Simulation summary

1. Bi2HoO4I (P4/mmm, tetragonal): r²SCAN valence-band hole effective mass within the ab plane 0.50 m_e
2. CrCaBr5Cl (P1, triclinic): r²SCAN+rVV10 (remark: without LO-TO splitting) highest optical phonon frequency at Γ 320 cm^-1
3. HfTaNb6 (Amm2): r²SCAN nearest-neighbour spacing d(Nb–Nb) 2.80 Å, NN Hf–Nb separation 2.88 Å, NN Ta–Nb separation 2.88 Å
4. Sn6AgBa2 (P-3m1, trigonal): r²SCAN imaginary part of the interband dielectric function at 0.5 eV 89, imaginary part of the interband dielectric function at 0.75 eV 37, imaginary part of the interband dielectric function at 1 eV 33, imaginary part of the interband dielectric function at 1.25 eV 25, imaginary part of the interband dielectric function at 1.5 eV 20, imaginary part of the interband dielectric function at 2 eV 20
5. Ca3Cu2Zn2P4 (P-3m1), -4.5% uniaxial strain along [0001]: WC wavenumber of the lowest-lying optical phonon at the Brillouin zone centre (negative if imaginary) 76.99 cm^-1
6. InNaI3 (R-3, rhombohedral): r²SCAN+rVV10 net magnetization 0.0 μ_B/atom
7. Zn8Hg7SrS16 (P1, triclinic): r²SCANh computed electronic band gap E_g with SOC included 1.55 eV, D_calc 5.71 g cm⁻³, energy above the convex hull of competing phases 89 meV atom⁻¹
8. Zn2AuAg2 (C2/m, monoclinic): r²SCAN computed E_gap 0.0 eV
9. Au5AgPd2Ca2 (P4/mbm, tetragonal): r²SCAN N(E_F) 0.25 per eV per atom
10. YHo3N4 (Pm-3m, cubic): r²SCAN splitting of the top two valence bands 0.00 eV
11. ScYN2 (Pmmn, orthorhombic), +0.75% biaxial strain parallel to (001): HSE06 computed E_gap 1.0 eV
12. AuCu3-type Pd3Pu: r²SCAN lowest plasmon energy 9.39 eV, fraction of incident sunlight absorbed by an opaque specimen 54 %, luminous transmittance T_lum for a 10 nm thin film 23 %, ⟨ε_2^inter⟩ (800–2500 nm) 7.5
13. pilsenite (Bi4Te3), (10-14)-oriented surface, terminated by a half-occupied layer of Te over Bi: r²SCAN+rVV10 vacuum work function 4.4 eV
14. zinc(II) nitrate (R-3, rhombohedral), free carriers (electrons): r²SCAN + spin-orbit coupling (remark: The electrons are so heavy that they may hop rather than move in bands, which the calculation assumes) thermopower at 300 K for a doping level of 1e+18 cm⁻³ -742 μV/K, thermopower at 300 K for a doping level of 1e+19 cm⁻³ -544 μV/K, thermopower at 300 K for a doping level of 1e+20 cm⁻³ -349 μV/K, thermopower at 300 K for a doping level of 1e+21 cm⁻³ -173 μV/K
15. Mn6Ge2P(10-10) (P-62m, hexagonal), d_slab = 16.4 Å: r²SCAN surface energy 1.7 J m⁻²
16. Tl3Sc2CrTe6 (C2/m): r²SCAN+rVV10 mean atomic volume 30 Å³/atom